[PET-OMat-S (machine-learned potential)] HfLiKN2 [P-4m2]: unit-cell volume = 87.64 Å³, number of atoms in the cell = 5